Simulation summary

| Compound | Space group | Case | Theory | Result |
|---|---|---|---|---|
| Ti₂NbC₂N | I4mm, #107 | (110) surface, 13.0 Å thick layer | r²SCAN | mean distance to the nearest neighbour 2.098 Å; distance between the film's outermost nuclei 11.10 Å; shortest distance between two atoms 2.002 Å |
| Sr₃Zn₄Sn₄ | Immm, #71 | - | r²SCAN | electrons per atom (filled shells, Zn 3d) 10; band centre from the Fermi level (filled shells, Zn 3d) -7.47 eV; electrons per atom (filled shells, Sn 5s) 1.7; band centre from the Fermi level (filled shells, Sn 5s) -7.18 eV; electrons per atom (filled shells, Sn 5p) 3.7; band centre from the Fermi level (filled shells, Sn 5p) -2.26 eV |
| In0.125Al0.5Ga0.375N/Al0.125Ga0.875N on GaN(0001) | - | - | HSE06 + SOC | electron barrier from the first layer into the second -0.031 eV; calculated first layer's gap 3.509 eV; calculated second layer's gap 3.466 eV |
| InGaZnO4 | P2/m | Sn on Ga's site next to interstitial H, an ordered alloy | r²SCAN | binding energy (positive if they attract) (Sn_Ga(+1) + H_i(+1) → Sn_Ga–H_i(+2)) -0.46 eV |
| ZnRhTeO₆ | P3̄1c, #163 | - | r²SCAN | net moment 0.11 μB per atom |
| Rb₃PaPu₂Te₆ | C2/m, #12 | - | r2SCAN+rVV10 | volume 38.7 Å³ per atom |
| CaHf4Nb6Sn4C8 | P2/m | - | r²SCAN | net moment 0.00 μB per atom |
| parsonsite (Pb₂UO₂(PO₄)₂) | - | - | HSE06 | calculated band gap 3.60 eV |
| Ba₂CuUS₅ | Cmc2₁, #36 | - | r2SCAN+rVV10 | mean electron mass 11.00 electron masses |
| HfRuZn₁₁ | C2/m, #12 | - | r²SCAN | mean Bader basin volume (Hf) 16.5 Å³; mean Bader basin volume (Ru) 17.9 Å³; mean Bader basin volume (Zn) 14.1 Å³ |
| MgZn3Te4 | Amm2 | Au substituting for Zn (site 2 of 2), 1 in 12 | r²SCAN | substitution energy 1.65 eV |
| ScMgAgAu | F-43m | - | r²SCAN | electrons per atom (filled shells, Sc 3d) 2.0; band centre from the Fermi level (filled shells, Sc 3d) -2.06 eV; electrons per atom (filled shells, Ag 4d) 9.8; band centre from the Fermi level (filled shells, Ag 4d) -5.37 eV; electrons per atom (filled shells, Au 5d) 9.7; band centre from the Fermi level (filled shells, Au 5d) -5.07 eV |
| TlLaI | P3̄m1, #164 | - | r2SCAN+rVV10 | energy above hull 0.0 meV/atom; cohesive energy 3.80 eV/atom; density 7.06 g/cm³; formation energy with spin-orbit coupling -1.147 eV/atom |
| CaCo₂O₄ | Cmcm, #63 | - | r2SCAN+U | nearest neighbours (Co–O) 1.87 Å; nearest neighbours (Ca–O) 2.33 Å |
| WMo₅ | Cmmm, #65 | - | r²SCAN | plasma frequency 7.80 eV; rms Fermi velocity 8.36 ×10⁵ m/s; resistivity times mean free path 7.14 ×10⁻¹⁶ Ω m²; lowest plasma frequency 7.61 eV; highest plasma frequency 7.94 eV; resistivity times mean free path along best axis 6.82 ×10⁻¹⁶ Ω m² |
| CuTi8N4 | C2/m | - | r²SCAN | states at the Fermi level per eV per atom of its element (Cu 3d) 0.21; states at the Fermi level per eV per atom of its element (Ti 3d) 0.77; states at the Fermi level per eV per atom of its element (N 2p) 0.050 |